Calculated properties

According to r²SCAN, a (101) slab of tetragonal CsCuSnS3 (P4/mcc, #124) (remark: perhaps lowered by a distortion) has a surface energy γ of 0.25 J m⁻².
At the r²SCAN level, a (012) slab of orthorhombic MgSiSbP (I212121, #24) shows a surface energy γ of 0.65 J m⁻².
At the HSE06 level, a (11-20) slab of hexagonal Zr4InSiC2 (P-6m2, #187) (6.6 Å thick layer) (remark: doubtful: it includes the strain energy of another functional's geometry) shows a surface energy γ of 2.02 J m⁻².
At the PBEsol level, the (11-20) surface of ZrFeSb (P63mc) (6.5 Å film) shows a surface energy γ of 1.75 J m⁻².
According to r²SCAN, a (100) slab of monoclinic CuSc31Se32S16 (C2/m, #12) has a surface energy γ of 1.18 J m⁻².
According to r²SCAN, a (001) slab of orthorhombic NbFeP (Pnma, #62) (Fe-terminated, with P beneath) has a surface energy γ of 2.77 J m⁻².
At the r²SCAN level, a (211) slab of cubic NbMo7 (Fm-3m, #225) (remark: perhaps lowered by a distortion) shows a surface energy γ of 2.05 J m⁻².
At the r²SCAN level, the (001) surface of Cu3Si (Pmmn) (ending in Cu over Si) shows a surface energy γ of 1.29 J m⁻².